Computed values

B2 TaMo, same cell size and shape as MoW by r²SCAN -> density of states within about 0.2 eV of the Fermi level 0.535 states/eV per atom, mean Fermi velocity 8.701 10⁵ m/s
ScNi<sub>4</sub>Pb (space group Cmmm) by optB86b-vdW -> density of states within about 0.2 eV of the Fermi level 0.926 states/eV per atom